First-principles data

Ba2SrZnS4 (space group P2/m) was studied in r2SCAN, where its heat of formation equals -1.84 eV per atom.

Within HSE06, Ra3Si6O9N4 (space group P3) is found to have a calculated energy gap of 5.67 eV.

Within r2SCAN, Sr2Zn2O2TeS (space group P3m1) (remark: signs depend on the cell's orientation) is found to have a lattice-mediated part of the Pockels coefficient r33 of -1.43 pm/V, a lattice-mediated part of the Pockels coefficient r51 of -0.58 pm/V, a lattice-mediated part of the Pockels coefficient r13 of -0.42 pm/V and a lattice-mediated part of the Pockels coefficient r22 of 0.39 pm/V.

Within HSE06, tantalum diffusing interstitially in germanium (singly positive, unpaired electrons: 2) is found to have a ΔE_m for three-dimensional migration of 1.13 eV.

Within r²SCAN+rVV10, Sr3SeS2 (space group P-3m1) is found to have a one-dimensional r.m.s. amplitude of vibration of strontium atoms at 298 K of 0.092 Å, a one-dimensional r.m.s. amplitude of vibration of selenium atoms at 298 K of 0.092 Å and a one-dimensional r.m.s. amplitude of vibration of sulfur atoms at 298 K of 0.094 Å.

Within PBEsol, FePd8 (space group I4/mmm) is found to have a near-Fermi-level density of states (DOS, window half-width ≈ 0.2 eV) of 1.030 states/eV per atom, a spin polarization ratio near the Fermi energy of -21.54 % and a largest single-site spin moment (m_max) of 3.284 μ_B.

Within r²SCAN+D3(BJ)+SOC, YSiGe (space group P6/mmm) ((1+1) SL) is found to have a heat of formation of -0.56 eV per atom.

Within r²SCAN+rVV10, BaCeBeSe4 (space group P2_1/m) is found to have a Fermi-level spin polarization of 81 %.

Within r²SCAN+U and PBEsol+U, Ni2GaS3 (space group Cc) is found to have an elastic constant C11 of 131 GPa, an elastic constant C12 of 54.7 GPa, an elastic constant C13 of 44.8 GPa, an elastic constant C22 of 127 GPa, an elastic constant C23 of 48.4 GPa and an elastic constant C33 of 123 GPa.

BaLa3Al8 (space group P3m1) was studied in r²SCAN+SOC, where its heat of formation equals -0.43 eV per atom.

Within r2SCAN, Rb3IO5 (space group Cmcm) is found to have an iodine electric field gradient (V_zz) of -4.43 ×10²¹ V/m², a η of the EFG at I of 0.62, an abs(C_Q) for I of 73.6 MHz and an I NQR frequency ν_NQR (highest line) of 20.7 MHz.

Within HSE06, La4SiTe3 (space group I4/mmm) is found to have a bandgap calculated with spin–orbit coupling (SOC) of 0.00 eV.